DFT results

palladium silicide (Immm) | PET-OMat-S (machine-learned potential) | E_form -0.53 eV per atom; vs measured: Pd2Si (P-62m): formation enthalpy = -240 kJ/mol (298 K)
LiNO3·3H2O (Cmcm) | r2SCAN+rVV10 | mh* (∥ b) 8.7 m₀ | hole effective mass along c 21 m₀ | a-axis hole mass mh,a 32 m₀
Sr2TiPt4Ga3 (P-4m2) | mBEEF (remark: doubtful: it includes the strain energy of another functional's geometry) | E_form -0.93 eV per atom
Ca2PO3N (Pnma), p-type transport | HSE06+SOC | peak thermoelectric power factor per relaxation time at 300 K 8.6 ×10¹⁰ W/(m K² s) | peak thermoelectric power factor per relaxation time at 600 K 19 ×10¹⁰ W/(m K² s) | peak thermoelectric power factor per relaxation time at 900 K 28 ×10¹⁰ W/(m K² s)
amorphous (Al2O3)0.528(SiO2)0.4(Sc2O3)0.072 | a learned potential | dens. 2.809 g/cc | number density n 80.914 atoms/nm³ | average cation CN 4.438
KAgMgF4 (I4mm) | DFT (r2SCAN) | E_form -2.83 eV per atom
Ba2AuO3 (Cmcm) | DFT (r2SCAN) | B/G 2.23 | P-wave velocity VP 4.00 km s⁻¹ | transverse wave speed cT 2.12 km s⁻¹ | Debye velocity 2.37 km s⁻¹ | Debye temperature TD 266 K | minimum phonon thermal conductivity 0.65 W/(m·K)
La2RuRh3P4 (P-4m2) | DFT (r2SCAN) | Bader volume averaged over La sites 19.5 Å^3 | Bader volume averaged over Ru sites 17.1 Å^3 | Bader volume averaged over Rh sites 16.8 Å^3 | Bader volume averaged over P sites 15.7 Å^3
M'-lutetium tantalate, n-type carriers | HSE06+SOC | Seebeck coefficient S at T = 300 K and doping concentration 1e+18 cm⁻³ -654 uV/K | Seebeck coefficient S at T = 300 K and doping concentration 1e+19 cm⁻³ -456 uV/K | Seebeck coefficient S at T = 300 K and doping concentration 1e+20 cm⁻³ -262 uV/K | Seebeck coefficient S at T = 300 K and doping concentration 1e+21 cm⁻³ -96 uV/K
NdCuCoP2 (I-4m2) | PET-OMat-S (machine-learned potential) | E_form -0.80 eV per atom
Ni8BAs2 (C2/m) | DFT (r2SCAN) | ε1 at 633 nm -1.7 | imaginary relative permittivity (2nk) at 633 nm 19
amorphous (Ta2O5)0.71(Y2O3)0.29 | r2SCAN+rVV10 (remark: a learned potential made the glass; this method failed its lab check; its conductivities tend to be low) | Allen–Feldman thermal conductivity κAF at 300 K 0.706 W/(m·K) | thermal diffusivity coefficient at 300 K 0.312 mm²/s